* Al2 Lu1 Ru4 Sc5 (I4/mmm): PET-OMAD-S (machine-learned potential) cell volume V 413.8 Å³, number of atoms in the cell 24
* Cu2 La1 Ni1 (Pmma): r2SCAN+rVV10 cell volume V (8 atoms) 134.6 Å³
* Ga4 In1 N6 Sc1 (Cm): GGA-PBEsol cell volume V 298.6 Å³, number of atoms in the cell 24, volume per atom 12.44 Å³
* F6 W1 Y1 (Fm-3m): r2SCAN+SOC cell volume V (Z = 4) 599.9 Å³
* Na2AcLuSe4 (P2/m): GGA-PBEsol cell volume V (Z = 1) 215.3 Å³, volume per atom 26.91 Å³
* BeC2O4 (I4/mcm): r2SCAN+rVV10 cell volume V (Z = 4) 311.1 Å³, volume per atom 11.11 Å³
* Sc5 Sn4 (C2/m): GGA-PBEsol cell volume V 399.3 Å³, number of formula units Z 2, volume per atom 22.18 Å³
* Co4 Fe1 (I4/m): r²SCAN cell volume V 111.4 Å³, number of atoms in the cell 10
* O6 Pb1 Sr1 Ti2 (Fm-3m): SevenNet-0 (machine-learned potential) cell volume V (Z = 4) 495.9 Å³
* Al4 Fe1 Ru5 (P4/mmm): r²SCAN cell volume V (Z = 1) 131.9 Å³
* Mo1 Rh1 Zr2 (Fm-3m): r²SCAN cell volume V 286.1 Å³, number of atoms in the cell 16, volume per atom 17.88 Å³
* Sr2GeO4 (Fddd): GGA-PBEsol cell volume V (Z = 8) 886.4 Å³
* C2 N3 Ta4 W1 (P3m1): SevenNet-0 (machine-learned potential) cell volume V (Z = 1) 110.9 Å³
* Ag1 Br3 Cl1 Ga1 (P1): PET-OMAD-S (machine-learned potential) cell volume V 189.0 Å³, number of formula units Z 1
* Mg2 O4 Ti1 (Cm): r²SCAN cell volume V (Z = 6) 443.1 Å³
* Fe2 O5 Sr2 (Ima2): r2SCAN+U cell volume V (36 atoms) 489.6 Å³